Simulation summary

HSE06+D3 gives monoclinic C3H9ClSi (space group P2_1/m, #11) a shortest Cl–neighbor distance in the first coordination shell of 2.100 Å and a longest Cl bond length in the first coordination shell of 2.100 Å.
DFT (r2SCAN) predicts that a neutral Zn monovacancy (V_Zn) in tetragonal Zn4BeS5 (space group I-4m2, #119) (site 4e at 0 0 0.2, Zn-rich) has an energy of formation of 4.48 eV.
DFT (r2SCAN) predicts that orthorhombic Hf3CuO (space group Cmcm, #63) has a DOS at E_F with SOC of 0.76 per eV per atom and a cohesion energy calculated with SO coupling of 6.17 eV per atom.
DFT (r2SCAN) predicts that the (10-10) facet of Na3As-type Li3P (terminated by half a layer of Li over Li2P) has a γ_surf of 0.56 J m⁻².
r2SCAN+rVV10 predicts that ZrOS(110) (P2_13)/InP(110) (F-43m) has a W_sep of 1.34 J m⁻², a shortest interatomic distance across the interface of 2.43 Å and a dipole potential step across the interface of -0.193 eV.
hybrid DFT (HSE06) gives SrInAlTe4 (space group P4/nbm) a calculated lowest direct bandgap of 1.74 eV, a calculated SOC-corrected band gap of 1.27 eV and a calculated minimum direct band gap with spin-orbit coupling of 1.47 eV.
r2SCAN+rVV10 shifted to the HSE06 gap predicts that trigonal Cs2TbYS4 (space group P-3m1, #164) has a refractive index in the long-wavelength limit of 2.17, an ion-clamped dielectric constant of 4.72, an index of refraction at 589 nm of 2.27, a static electronic birefringence of 0.049, an optical birefringence at 589 nm of 0.061 and an Abbe's number of 16.
DFT (r2SCAN) gives hexagonal BaMgGe (space group P6_3/mmc, #194) a barium 5p occupation number per atom of 6.0, a Ba 5p-band center vs. VBM (occupied states) of -13.92 eV, a germanium 4s occupation number per atom of 1.7, a Ge 4s-band center vs. VBM (occupied states) of -7.81 eV, a germanium 4p occupation number per atom of 4.4 and a Ge 4p-band center vs. VBM (occupied states) of -1.46 eV.
DFT (r2SCAN) gives monoclinic RbSc3Ta2Te2O16 (space group P2/c, #13) a volume of 12.8 Å³/atom.
hybrid DFT (HSE06) predicts that the O 1s level in hexagonal KAs4O6Br (space group P6/mmm, #191) has an E_B referred to the valence-band maximum (VBM) of 528.86 eV.
r2SCAN+rVV10 predicts that indium silicon magnesium zinc oxide glass (In0.42Si0.3Mg0.14Zn0.14O1.51) (remark: a learned potential made the glass; this method failed its lab check; its conductivities tend to be low) has a k_AF (T = 100 K) of 0.384 W m-1 K-1, a k_AF (T = 150 K) of 0.504 W m-1 K-1, a k_AF (T = 200 K) of 0.584 W m-1 K-1, a k_AF (T = 250 K) of 0.640 W m-1 K-1, a k_AF (T = 400 K) of 0.730 W m-1 K-1 and a k_AF (T = 500 K) of 0.759 W m-1 K-1.
r2SCAN+rVV10 predicts that tetragonal NbSiTe (space group P4/nmm, #129) has a mean Bader charge on niobium atoms of 1.09 e, a mean Bader charge on silicon atoms of -0.43 e and a mean Bader charge on tellurium atoms of -0.66 e.
DFT (r2SCAN) predicts that YScAu (space group P-62m) has a G-modulus of 23.6 GPa, a Young's modulus of 64.5 GPa, a Poisson ratio of 0.37, a volumetric mass density of 7.67 g cm⁻³, an incompressibility K of 81.5 GPa and a Ranganathan–Ostoja-Starzewski anisotropy index of 4.5.
r2SCAN+rVV10 predicts that orthorhombic Ba2BiScS5 (space group Cmc2_1, #36) has a V_zz(Bi) of -23.3 ×10²¹ V/m², a quadrupole asymmetry parameter for bismuth of 0.87, an unsigned quadrupole coupling constant (QCC) of Bi of 238 MHz, a highest nuclear quadrupole resonance frequency of bismuth of 37.1 MHz, a V_zz(Sc) of -2.48 ×10²¹ V/m² and a quadrupole asymmetry parameter for scandium of 1.
r2SCAN+rVV10 gives cubic NaClO3 (space group P2_13, #198) a calculated lowest direct bandgap of 6.18 eV.
hybrid DFT (HSE06) gives a neutral O interstitial defect (O_i) in monoclinic ordered InAs0.4Sb0.6 (space group C2/m, #12) (30-atom cell, from the pure elements) (remark: doubtful: it includes the strain energy of another functional's geometry) an energy of formation of -1.44 eV.